DFT results

compound  symmetry  system  method  interstitial nickel binding energy [eV]  lattice volume expansion due to a single nickel interstitial [Å^3]  change in total cell magnetisation on addition of one nickel atom [μB]
tetragonal TaTi<sub>4</sub>C<sub>4</sub>  No. 87  interstitial Ni atom (Ni<sub>i</sub>)  r²SCAN  -2.18  9.1  0.00